| compound | symmetry | system | theory | remark | result | experiment |
|---|---|---|---|---|---|---|
| AlYZn | P-6m2, hexagonal | - | r2SCAN | - | interband part of Im ε(ω) at a photon energy of 3 eV 13; interband part of Im ε(ω) at a photon energy of 5 eV 8.2 | - |
| NH4ScAs2O7 | P21/c | S on N's site | r2SCAN with HSE06 band edges | The perfect crystal gains by a distortion that a defect or a carrier set off in another calculation, so it is probably unstable at 0 K, and these numbers are for the undistorted form | (+1/-1) defect level above the top of the valence band 3.52 eV; (+1/-1) defect level below the bottom of the conduction band 2.37 eV | - |
| orthorhombic zinc germanium nitride | Pna2_1, orthorhombic | - | HSE06 | - | computed min. direct gap 3.25 eV; computed band gap with SOC 3.25 eV | band gap 3.2 eV |
| Co2S6Ta9 | P-62m, hexagonal | - | r2SCAN | - | magnitude of the Co spin magnetic moment with spin-orbit coupling 0.75 μ_B | - |
| MgO5SiTi | Cc, monoclinic | - | r2SCAN | signs depend on the cell's orientation | purely electronic Pockels coefficient r33 -2.10 pm/V; purely electronic Pockels coefficient r53 0.83 pm/V; purely electronic Pockels coefficient r31 0.80 pm/V; purely electronic Pockels coefficient r13 -0.84 pm/V; purely electronic Pockels coefficient r51 -0.78 pm/V; purely electronic Pockels coefficient r11 0.09 pm/V | - |
| C2CsO6Tl2 | P-1, triclinic | - | r2SCAN | - | carbon electric field gradient (Vzz) 2.79 ×10²¹ V/m²; EFG asymmetry parameter η at the C site 0.40 | - |
| BaIn2O4 | P2_1/m, monoclinic | K_{Ba} center | r2SCAN with HSE06 band edges | further charges may be stable | zero-phonon transition energy for electron capture by the q = 0 defect 2.92 eV; relaxation energy E_rel (electron capture, initial charge 0) 0.93 eV; mean phonon energy ħω for electron capture at q = 0 41 meV; lower bound on the HR factor for electron capture at charge 0 22.4; classical NMP barrier (e⁻ capture, initial charge state 0) 1.07 eV; emission peak energy for radiative electron capture in charge state 0 2.00 eV | - |
| Al2NP | P3m1, trigonal | - | PET-OMat-S (machine-learned potential) | - | bulk modulus 113 GPa | - |
| Hf5MnRh4 | P4/mmm, tetragonal | - | r2SCAN | - | interband part of Im ε(ω) at a photon energy of 3 eV 13; interband part of Im ε(ω) at a photon energy of 5 eV 13 | - |
| ferroelectric lithium tantalate | R3c, rhombohedral | - | G0W0 from r2SCAN | - | offset of the lowest direct bandgap above the fundamental bandgap in one-shot GW before excitonic corrections 0.03 eV | - |
| Cu4MgSc | F-43m, cubic | - | r2SCAN | - | elastic constant C11 172 GPa; elastic constant C12 84.7 GPa; elastic constant C44 66.6 GPa | - |
| Ba2ClN2 | C2/c, monoclinic | - | PBEsol | - | lowest optical phonon frequency at Γ (imaginary shown as negative) 64.20 cm-1 | - |
| La3N6PaSr2 | C2/m, monoclinic | - | r2SCAN | - | volume 18 Å³ per atom | - |
| AcCaMo2O8 | I-4, tetragonal | - | r2SCAN+U | - | minimum Mo–O interatomic distance 1.78 Å; minimum Ca–O interatomic distance 2.46 Å; minimum Ac–O interatomic distance 2.56 Å | - |
| Sc2CoRhGa4 | Amm2 | - | r2SCAN | - | cobalt electric field gradient (Vzz) 2.79 ×10²¹ V/m²; EFG asymmetry parameter η at the Co site 0.10; Co quadrupolar coupling constant CQ (absolute value) 28.4 MHz; highest pure quadrupole resonance frequency of cobalt 6.08 MHz; rhodium electric field gradient (Vzz) -3.36 ×10²¹ V/m²; EFG asymmetry parameter η at the Rh site 0.67 | - |
| Li2C6H4O8S2·2H2O | P-1 | Cl on O's site, site 2i at 0.11 0.86 0.65 | r2SCAN+rVV10 with HSE06 band edges | - | number of unpaired electrons (q = +1) 0.00; number of unpaired electrons (q = 0) 1; number of unpaired electrons (q = -1) 0.00 | - |
| GaNiPt3 | Cmcm, orthorhombic | - | r2SCAN | - | heat of formation -0.4 eV per atom | - |
| Ga2Ir4ScZn | P4/mmm, tetragonal | - | r2SCAN | - | scandium 3d occupation number per atom 1.9; band center ε_3d − EF of occupied Sc states -3.24 eV; iridium 5d occupation number per atom 8.2; band center ε_5d − EF of occupied Ir states -2.99 eV; zinc 3d occupation number per atom 9.9; band center ε_3d − EF of occupied Zn states -7.32 eV | - |
| HfS5Zn3 | P3m1, trigonal | - | r2SCAN+rVV10 | - | heat of formation -1.1 eV per atom | - |
| amorphous Zn68Zr21Ga11 oxide | - | - | r2SCAN | a learned potential made the glass | zero-frequency dielectric constant 16.240 | - |
| FRhS | P3m1, trigonal | Cl_{S} center, at the chemical potential limit most favorable to the defect | r2SCAN+rVV10 with HSE06 band edges | - | formation energy (EF = Eg/2) 1.01 eV | - |
| wurtzite beryllia | - | Cu_{i} center, at the chemical potential limit most favorable to the defect | r2SCAN with HSE06 band edges | further charges may be stable | formation energy at the VBM for charge state +2 1.27 eV; formation energy at the VBM for charge state 0 11.27 eV; formation energy at the VBM for charge state -1 18.61 eV | - |
| SrMgIr2Ga2 | P-3m1 | - | r2SCAN | - | R(450 nm) 52 %; R(550 nm) 54 %; R(633 nm) 57 %; R(650 nm) 59 % | - |
| AlCa2Cu4Zn3 | P-4m2, tetragonal | - | r2SCAN | - | mass density 5.34 g/cm³ | - |
| P63/mmc AuSn(10-10) on Pbcn CaB2O4(001) | - | - | r2SCAN+rVV10 with HSE06 band edges | this method failed a lab check: a barrier's change between two metals on one substrate | n-type barrier height 3.21 eV; p-type barrier height 4.01 eV | - |
| ZTO glass (Sn:Zn = 63:37) | - | - | r2SCAN+rVV10 | a learned potential made the glass | high-frequency dielectric constant ε∞ 4.25; zero-frequency dielectric constant 14.3 | - |
| CaAsP | Pm | at 600 K | r2SCAN | - | lattice thermal conductivity κL of an individual 100 nm crystallite along the a axis 1.1 W/mK; lattice thermal conductivity along the b axis within a single 100 nm grain 3.0 W/mK; lattice thermal conductivity κL of an individual 100 nm crystallite along the c axis 0.95 W/mK | - |
| AsScSr | I4/mmm, tetragonal | Na_{Sr} center, 1 out of 10 | r2SCAN | - | a 4.414 Å; cell parameter along the c axis 16.00 Å; avg. dopant–NN distance (13 neighbors) 3.545 Å; relative change in volume per atom -0.841 % | - |
| C3GeSi3Sn | P3m1, trigonal | -2% [0001] uniaxial strain | PBEsol | doubtful | total energy per atom referenced to zero strain 4.094 meV atom⁻¹ | - |
| In3Ir2Ti3 | P-62m, hexagonal | - | r2SCAN | - | R(450 nm) 50 %; R(550 nm) 54 %; R(633 nm) 58 %; R(650 nm) 59 % | - |
| As4Ba2CaIn2 | C2/m, monoclinic | - | r2SCAN+SOC | The undoped crystal's own electrons and holes change the coefficient by 10 μV/K or more up to 10¹⁹ per cm³ at 600 K and up to 10¹⁹ at 900 K, and the second set's often at heavier doping and lower temperature too. Those values, of which some even have their sign reversed, hang on the gap, and on giving electrons and holes the same relaxation time. r2SCAN usually makes a gap too narrow. HSE06 gives these bands a gap of 0.76 eV | electrical conductivity per relaxation time σ/τ of the undoped material at room temperature 0.00028 ×10¹⁸ per Ω m s; electrical conductivity per relaxation time σ/τ of the undoped material at 600 K 0.077 ×10¹⁸ per Ω m s; electrical conductivity per relaxation time σ/τ of the undoped material at 900 K 0.64 ×10¹⁸ per Ω m s | - |
| diamond cubic silicon | Fd-3m, cubic | nearest-neighbor N_{Si}–C_{i} pair | r2SCAN | - | (+1/0) defect level above the top of the valence band 0.16 eV; (0/-1) defect level above the top of the valence band 0.71 eV | - |